Formula	Space group	Functional	Remark	Result
Rh3Pt2Ni	P3m1	DFT-PBEsol	not the ground state	volume of the conventional unit cell 82.10 Å³; number of atoms in the cell 6; volume per atom 13.68 Å³
K2PdTe2	Cmc21	DFT-PBEsol	-	unit cell volume (20 atoms) 655.5 Å³
aluminium nitride	-	revPBE	-	volume of the unit cell (Z = 2) 42.95 Å³; volume per atom 10.74 Å³
Pd₂PtAl intermetallic	P4/mmm, No. 123	MACE-MPA-0 (machine-learned potential)	-	unit cell volume 60.23 Å³; number of atoms in the cell 4
Cs₅HBr₄	I4/m, No. 87	PET-MAD-S 1.6 (machine-learned potential)	-	unit cell volume (Z = 2) 920.2 Å³; volume per atom 46.01 Å³
TaMo2N3	R32	OFR2	-	unit cell volume (hexagonal axes, 18 atoms) 185.2 Å³; volume per atom 10.29 Å³
Cu2SnTaTe5	P2/c	r²SCAN+rVV10	-	unit-cell volume (72 atoms) 2068 Å³
chalcopyrite AgInSe2	I-42d	PET-OMAD-S (machine-learned potential)	-	cell volume (16 atoms) 437.0 Å³; volume per atom 27.31 Å³
ScHfWO₆ (scandium hafnium tungsten oxide)	P4₂nm, No. 102	r²SCAN+U	-	unit cell volume (Z = 2) 215.6 Å³
Y₅Sc₃Sb₈ (yttrium scandium antimonide)	R-3m, No. 166	DFT-PBEsol	-	volume of the unit cell (hexagonal axes) 1299 Å³; number of atoms in the cell 48
eta-AuSn4	Ccce	DFT-PBE	-	cell volume 524.2 Å³; number of atoms in the cell 20
Li₂ZnF₄ (lithium zinc fluoride)	I4/mmm, No. 139	DFT-PBEsol	-	volume of the conventional unit cell 166.9 Å³; number of atoms in the cell 14; volume per atom 11.92 Å³
IrNi intermetallic	P-3m1, No. 164	DFT-PBEsol	-	unit cell volume (4 atoms) 50.12 Å³
GaAl₄N₅ (gallium aluminum nitride)	Imm2, No. 44	DFT-PBEsol	-	unit cell volume 213.2 Å³; number of formula units Z 2
Al₂Te₂S₃	C2/m, No. 12	rev-vdW-DF2	-	unit-cell volume (14 atoms) 358.6 Å³
Ba₂HfSe₄ (barium hafnium selenide)	I4/mmm, No. 139	DFT-PBEsol	-	unit cell volume 421.8 Å³; number of formula units Z 2
Ho2Co12Si7	P-6	DFT-r2SCAN	-	cell volume (Z = 1) 258.1 Å³
LaLuSc₂O₆ (lanthanum lutetium scandium oxide)	P-3m1, No. 164	DFT-PBE	-	conventional cell volume 143.7 Å³; number of formula units Z 1; volume per atom 14.37 Å³
GeSSe	P3m1, No. 156	r²SCAN+D3(BJ)	-	unit cell volume (3 atoms) 63.73 Å³
ZnPb2HgS4	P-42m	DFT (LDA)	-	volume of the conventional unit cell (8 atoms) 219.2 Å³
Sr₄O₂TeSe	Amm2, No. 38	DFT-PBEsol	-	unit-cell volume 420.5 Å³; number of atoms in the cell 16; volume per atom 26.28 Å³
In₄Ca₂SO₇	R3m, No. 160	r²SCAN+D3(BJ)-ATM	-	unit cell volume (hexagonal axes) 627.3 Å³; number of atoms in the cell 42; volume per atom 14.94 Å³
Hf₂ZrNbN₄ (hafnium zirconium niobium nitride)	P3m1, No. 156	r²SCAN+rVV10	-	unit cell volume 91.41 Å³; number of atoms in the cell 8
MnBa₂S₃F₂	Pnma, No. 62	DFT-r2SCAN	-	unit-cell volume (32 atoms) 727.0 Å³